DFT results

crystal & system & functional & transition level above valence band (+1/0) [eV] & transition level below conduction band (+1/0) [eV] & transition level above valence band (0/-1) [eV] & transition level below conduction band (0/-1) [eV] \\
\hline
chalcopyrite BeGeP2 & O_P center & r²SCAN with HSE06 band edges & 0.33 & 1.29 & 1.05 & 0.57 \\